DFT results

With r²SCAN, we obtain for Y5Pt3 (Pnma) a formation energy from the elements of -1.05 eV per atom.
With r²SCAN+rVV10, we obtain for Au2WSe4 (No. 121) a ρ_calc of 8.20 g/cm3, an energy relative to competing phases of 155 meV atom⁻¹ and a cohesion energy of 3.96 eV per atom.